DFT results

* wurtzite indium mononitride: PBEsol+D3(BJ) volume of the unit cell (Z = 2) 60.49 Å³, volume per atom 15.12 Å³
* Cs₂SrCaCl₆ (Fm3̄m, cubic): DFT (r2SCAN) volume of the unit cell 1360 Å³, number of formula units Z 4
* Mg₄ZnCdO₆ (C2/m, monoclinic): DFT (r2SCAN) volume of the unit cell (24 atoms) 241.7 Å³
* AuGaS₂ (P3m1, trigonal): DFT (LDA) volume of the unit cell (Z = 1) 82.25 Å³
* Mn₂FeCoAl₈ (I4/mmm, tetragonal): DFT (r2SCAN) (remark: doubtful) volume of the unit cell (24 atoms) 318.8 Å³
* W5Mo (P4/mmm): PET-OMat-S (machine-learned potential) volume of the unit cell (6 atoms) 96.63 Å³
* AlInAsBi (Pmm2, orthorhombic): PET-MAD-S 1.6 (machine-learned potential) volume of the unit cell 120.0 Å³, number of formula units Z 1
* CaAl2S4 (R-3m): r2SCAN+D3(BJ) volume of the unit cell (hexagonal axes, 21 atoms) 462.8 Å³
* hexagonal gallium mononitride: RPBE volume of the unit cell 48.02 Å³, number of formula units Z 2
* Cr₂ZrTaO₈ (Cmmm, orthorhombic): DFT (r2SCAN) volume of the unit cell 263.5 Å³, number of formula units Z 2
* Zr₆MnIn₂ (P6̄2m, hexagonal): DFT-PBEsol volume of the unit cell 187.6 Å³, number of formula units Z 1
* AuSn (Pm3̄m, cubic): DFT (r2SCAN) volume of the unit cell 43.54 Å³, number of atoms in the cell 2
* PbS (Cmcm): rev-vdW-DF2 volume of the unit cell (8 atoms) 208.0 Å³
* LuPt₂Te₆ (P3̄m1, trigonal): rev-vdW-DF2 volume of the unit cell (Z = 1) 243.9 Å³, volume per atom 27.10 Å³
* Ba₂AgAsSe (P6₃/mmc, hexagonal): r2SCAN+rVV10 volume of the unit cell (10 atoms) 307.3 Å³
* ordered Sc₀.₅Al₀.₅N (Cm, monoclinic): PET-MAD-S 1.6 (machine-learned potential) volume of the unit cell (8 atoms) 99.28 Å³